Computed values

We ran r²SCAN on COZr2 [P4/mmm] and found that its cell volume (4 atoms) is 50.00 Å³.
When Ca2Cr2O5 [Ima2] is calculated with r²SCAN+U, the cell volume is 440.6 Å³, the number of atoms in the cell is 36 and the volume per atom is 12.24 Å³.
We ran r²SCAN+D3 on Mg(OH)2·H2O [P1] and found that its cell volume (16 atoms) is 118.9 Å³.
When beta-HNSr is calculated with optB86b-vdW, the cell volume (Z = 4) is 164.2 Å³.